Within r²SCAN, BiCrS$_2$ in P2/c is found to have a calculated band gap with spin-orbit coupling of 0.00 eV. Within r²SCAN, Rh$_3$Sn in I4/mmm is found to have a calculated band gap with spin-orbit coupling of 0.00 eV. Within r²SCAN, Mn$_2$RhPt in P4/mmm is found to have a calculated band gap with spin-orbit coupling of 0.00 eV. Pd$_7$SnAs$_2$Te$_2$ in I4/mmm was studied in HSE06, where its calculated band gap with spin-orbit coupling equals 0.00 eV. W$_{24}$N$_{47}$Cl in P1 was studied in r²SCANh, where its calculated band gap with spin-orbit coupling equals 1.04 eV, its density equals 5.89 g/cm³ and its energy above competing phases equals 217 meV/atom. Within HSE06, a random alloy of Y$_{0.2}$Sc$_{1.8}$Si$_2$O$_7$ in C2/m (remark: The cell didn't keep the structure that is given, since the atoms of one kind of site moved 0.09 Å together, so its values are those of a distorted form) is found to have a calculated band gap with spin-orbit coupling of 6.39 eV and a calculated least direct gap of 6.60 eV. Yb$_2$Au$_3$Sn$_2$ in R$\bar{3}$m was studied in r²SCAN, where its calculated band gap with spin-orbit coupling equals 0.00 eV. Within r²SCAN, RhAuSn4 in Pbam is found to have a calculated band gap with spin-orbit coupling of 0.00 eV. CaYRhPt in F$\bar{4}$3m was studied in r²SCAN, where its calculated band gap with spin-orbit coupling equals 0.00 eV. Within r²SCAN, Y$_2$PdPt$_3$Ga$_4$ in P$\bar{4}$m2 is found to have a calculated band gap with spin-orbit coupling of 0.00 eV. PtUSe$_4$ in P2/m was studied in r²SCAN+rVV10, where its calculated band gap with spin-orbit coupling equals 0.00 eV. Within r²SCAN, V$_2$Ru$_3$Ir in P2/m is found to have a calculated band gap with spin-orbit coupling of 0.00 eV. Within HSE06, a random alloy of Ga$_{1.5}$As$_{0.5}$O$_3$ in C2/m (remark: The cell didn't keep the structure that is given, since its atoms moved up to 1.1 Å from their sites, so its values are those of a distorted form) is found to have a calculated band gap with spin-orbit coupling of 3.30 eV. A random alloy of Hg$_{0.491}$Mg$_{0.509}$S in F$\bar{4}$3m was studied in HSE06, where its calculated band gap with spin-orbit coupling equals 1.97 eV and its calculated gap bowing equals 2.00 eV. Ca$_4$IrPt in C2/c was studied in r²SCAN, where its calculated band gap with spin-orbit coupling equals 0.00 eV. W3O8 in Pbam was studied in r²SCAN+U, where its calculated band gap with spin-orbit coupling equals 0.00 eV.